DFT results

We ran r²SCAN on Ge5SeS4 [C2/m] (remark: may be too low, without LO-TO splitting) and found that its phonon cutoff frequency is 271 1/cm. When UOs2Si2 [I4/mmm] is calculated with r²SCAN, the phonon cutoff frequency is 442 1/cm, the mean vibrational frequency is 225 1/cm, the Debye temperature from the first moment of the phonon density of states is 431 K, the width of the widest forbidden frequency range between phonon bands is 150 1/cm, the ZPVE is 41.8 meV per atom and the c_V(298 K) is 0.163 J/g·K. When CdGa4As4S [R3m] is calculated with r²SCAN, the phonon cutoff frequency is 369 1/cm, the highest LO phonon frequency at Γ is 369 1/cm, the mean vibrational frequency is 180 1/cm, the Debye temperature from the first moment of the phonon density of states is 345 K, the width of the widest forbidden frequency range between phonon bands is 41 1/cm and the ZPVE is 33.4 meV per atom. We ran r²SCAN on ZnIrSbO6 [P4_2nm] and found that its phonon cutoff frequency is 779 1/cm, its mean vibrational frequency is 385 1/cm, its Debye temperature from the first moment of the phonon density of states is 739 K, its width of the widest forbidden frequency range between phonon bands is 64 1/cm, its ZPVE is 71.6 meV per atom and its c_V(298 K) is 0.348 J/g·K. We ran r2SCAN+U on iron sesquioxide (Fe2O3) [Ia-3] and found that its phonon cutoff frequency is 669 1/cm, its mean vibrational frequency is 358 1/cm, its Debye temperature from the first moment of the phonon density of states is 687 K, its width of the widest forbidden frequency range between phonon bands is 0 1/cm, its ZPVE is 66.6 meV per atom and its c_V(298 K) is 0.602 J/g·K. As measured, Fe2O3 (R-3c) has a Debye temperature of 660 K (calorimetric, near 0 K, from T^3 law). We ran r²SCAN on Y4Ti3GeO14 [R-3m] and found that its phonon cutoff frequency is 808 1/cm, its mean vibrational frequency is 357 1/cm, its Debye temperature from the first moment of the phonon density of states is 684 K, its width of the widest forbidden frequency range between phonon bands is 38 1/cm, its ZPVE is 66.3 meV per atom and its c_V(298 K) is 0.528 J/g·K. We ran r²SCAN on rock-salt holmium monoselenide and found that its phonon cutoff frequency is 191 1/cm, its mean vibrational frequency is 124 1/cm, its Debye temperature from the first moment of the phonon density of states is 238 K, its width of the widest forbidden frequency range between phonon bands is 75 1/cm, its ZPVE is 23.1 meV per atom and its c_V(298 K) is 0.197 J/g·K. We ran r2SCAN+U on Y2FeCrO6 [P2_1/c] and found that its phonon cutoff frequency is 674 1/cm, its mean vibrational frequency is 352 1/cm, its Debye temperature from the first moment of the phonon density of states is 675 K, its width of the widest forbidden frequency range between phonon bands is 62 1/cm, its ZPVE is 65.4 meV per atom and its c_V(298 K) is 0.506 J/g·K. We ran r2SCAN+rVV10 on Ga3AlSe4 [P6_3mc] and found that its phonon cutoff frequency is 418 1/cm, its mean vibrational frequency is 177 1/cm, its Debye temperature from the first moment of the phonon density of states is 340 K, its width of the widest forbidden frequency range between phonon bands is 30 1/cm, its ZPVE is 33.0 meV per atom and its c_V(298 K) is 0.335 J/g·K. When Ba4Sn2O [P21/m] is calculated with r²SCAN (remark: may be too low, without LO-TO splitting), the phonon cutoff frequency is 333 1/cm. We ran r²SCAN on Cu3Au-type Pt3Zn and found that its phonon cutoff frequency is 216 1/cm, its mean vibrational frequency is 122 1/cm, its Debye temperature from the first moment of the phonon density of states is 234 K, its width of the widest forbidden frequency range between phonon bands is 0 1/cm, its ZPVE is 22.7 meV per atom and its c_V(298 K) is 0.148 J/g·K. When Hf2TiC3 [P-3m1] is calculated with r²SCAN, the phonon cutoff frequency is 713 1/cm, the mean vibrational frequency is 385 1/cm, the Debye temperature from the first moment of the phonon density of states is 738 K, the width of the widest forbidden frequency range between phonon bands is 91 1/cm, the ZPVE is 71.5 meV per atom and the c_V(298 K) is 0.250 J/g·K.